[r2SCAN + SOC] C8H6O5Zn (C2/c): valence spin splitting = 0.00 meV, valence spin splitting coefficient α = 0.00 eV Å, conduction spin splitting = 0.00 meV, conduction spin splitting coefficient α = 0.00 eV Å
[HSE06 hybrid DFT] Sr3NiOs2O9 (P-3m1): theoretical band gap = 2.4 eV
[r2SCAN meta-GGA] MgNi3B (Pm-3m): states at the Fermi level = 0.63 per eV per atom
[r2SCAN meta-GGA] Ba4LaRu3O12 (Cm): energy above hull = 5 meV/atom, cohesive energy = 5.60 eV/atom, density = 6.45 g/cm³
[r2SCAN with HSE06 band edges] double perovskite Sr2ZnMoO6 (I4/m), La substitutional on Sr (remark: further charges may be stable): unpaired electrons (charge +1) = 0.00, unpaired electrons (charge 0) = 1
[r2SCAN meta-GGA] Ca4Mg3In (R-3m): width of hyperbolic range = 0.00 eV, mean interband ε2 from 800 to 2500 nm = 14
[HSE06 hybrid DFT] Sr3TiO5 (I4/mcm), Rb substitutional on Sr (10-fold site), 1 in every 12 substituted (remark: doubtful: it includes the strain energy of another functional's geometry): substitution energy = 4.1 eV
[r2SCAN meta-GGA] Li2CuP2O7 (C2/c), 300 K: frequency below which heat is carried in 100 nm grains (50%) = 65 cm-1
[r2SCAN meta-GGA] La2W3Si4 (P21/c) (remark: metallic, and in good metals electrons carry most of the heat): bulk over shear modulus = 1.77, longitudinal sound speed = 5.17 km/s, transverse sound speed = 2.93 km/s, mean sound speed = 3.26 km/s, Debye temperature = 370 K, minimum lattice thermal conductivity = 0.89 W/(m K)
[r2SCAN meta-GGA] Ta2CAs (P6_3/mmc): unscreened plasma energy of free electrons = 5.44 eV, least unscreened plasma energy over polarisations = 5.24 eV, lowest plasmon = 22.35 eV, sunlight absorbed by an opaque piece = 43 %, daylight through a 10 nm film = 23 %, width of hyperbolic range = 0.00 eV
[r2SCAN meta-GGA] Zn2SnO4 (Cmmm), 600 K: lattice thermal conductivity (a) = 5.4 W/(m K), lattice thermal conductivity (b) = 4.3 W/(m K), lattice thermal conductivity (c) = 7.9 W/(m K)
[r2SCAN+rVV10] PtTe (R-3m): mean on site force constant (Pt) = 187 N/m, mean on site force constant (Te) = 136 N/m